Simulation summary

- Rh2CuZn3 (Cmmm, no. 65): r2SCAN+rVV10 unit cell volume 154.9 Å³, number of formula units Z 2, volume per atom 12.91 Å³
- Zr7Zn (Fm-3m, no. 225): r2SCAN unit cell volume (32 atoms) 709.8 Å³
- In2GaN3 (Cm): PET-MAD-S 1.6 (machine-learned potential) unit cell volume 337.6 Å³, number of atoms in the cell 24
- Tb4Pb2C (I4/mmm, no. 139): r2SCAN unit cell volume 375.2 Å³, number of atoms in the cell 14
- InGa2BN4 (R3m, no. 160): HSE06 unit cell volume (hexagonal axes, Z = 3) 263.0 Å³
- Sr2PtCu3Sn4 (P-4m2, no. 115): r2SCAN unit cell volume 224.3 Å³, number of atoms in the cell 10
- K3La3Sb4 (I-43d, no. 220): r2SCAN+rVV10 unit cell volume 1632 Å³, number of formula units Z 4
- Ag7In (Fm-3m, no. 225): r2SCAN unit cell volume 569.5 Å³, number of formula units Z 4
- rock-salt LaP (Fm-3m, no. 225): PET-OMAD-S (machine-learned potential) unit cell volume (Z = 4) 215.4 Å³
- ZrScRu2Co4C2 (I4/mmm): PBEsol unit cell volume (Z = 2) 232.6 Å³
- Bi2Te2Se (R3m): PET-OMat-S+D3(BJ) (machine-learned potential) unit cell volume (hexagonal axes, 15 atoms) 480.1 Å³
- Pt4Rh6LiAu (I4/mmm, no. 139): MACE-MPA-0 (machine-learned potential) unit cell volume (24 atoms) 357.6 Å³, volume per atom 14.90 Å³
- Ti6In2N (P4/mmm): r2SCAN unit cell volume 147.3 Å³, number of atoms in the cell 9
- Mn3Pb (P4mm, no. 99): PBEsol unit cell volume 58.96 Å³, number of atoms in the cell 4
- MgHgS2 (Cm): PET-OMAD-S (machine-learned potential) unit cell volume 172.7 Å³, number of formula units Z 2
- MgGePb2N4 (Aem2, no. 39): optB88-vdW unit cell volume (Z = 4) 520.9 Å³
- MgVO2 (R-3m, no. 166): r2SCAN+U unit cell volume (hexagonal axes, Z = 3) 115.9 Å³, volume per atom 9.660 Å³
- chalcopyrite MgSiP2: HSE06 unit cell volume (16 atoms) 331.6 Å³
- TlBiS2 (R-3m): r2SCAN-L unit cell volume (hexagonal axes, 12 atoms) 330.2 Å³
- ordered AgAl0.5Ga0.5S2 (I-4, no. 82): PET-MAD-S 1.6 (machine-learned potential) unit cell volume 342.4 Å³, number of atoms in the cell 16
- 3R-TaSe2: HSE06+D3(BJ) unit cell volume (hexagonal axes, Z = 3) 183.9 Å³, volume per atom 20.43 Å³
- KNO3 (R-3m, no. 166): r2SCAN+rVV10 unit cell volume (hexagonal axes) 450.3 Å³, number of formula units Z 6
- FeNi (R-3m): PET-OMat-S (machine-learned potential) unit cell volume (hexagonal axes, 6 atoms) 67.31 Å³
- Be2C (Fm-3m, no. 225): r2SCAN+rVV10 unit cell volume 80.52 Å³, number of atoms in the cell 12, volume per atom 6.710 Å³
- Ge2Bi2STe4 (Cm, no. 8): r2SCAN unit cell volume 593.5 Å³, number of atoms in the cell 18
- FrKNaAs (P-3m1): PET-MAD-S 1.6 (machine-learned potential) (remark: doubtful: it relaxed to a cell whose proportions differ from the given one's by over 8%) unit cell volume 361.5 Å³, number of atoms in the cell 8
- Bi2Sb4Te9 (C2/m): PET-OMAD-S+D3(BJ) (machine-learned potential) unit cell volume (Z = 2) 907.8 Å³
- SnGeO2 (Pmc21): rev-vdW-DF2 unit cell volume 139.5 Å³, number of formula units Z 2, volume per atom 17.44 Å³
- FePtNi2 (I-4m2): r2SCAN unit cell volume (8 atoms) 97.95 Å³
- Mg3Sc2Os (P4/mmm, no. 123): PBEsol unit cell volume (Z = 1) 124.0 Å³
- LaScZn2 (P4/mmm, no. 123): r2SCAN+SOC unit cell volume (Z = 1) 88.49 Å³
- Hf2SSe3 (P3m1, no. 156): PBE+D3(BJ) unit cell volume 141.7 Å³, number of formula units Z 1, volume per atom 23.61 Å³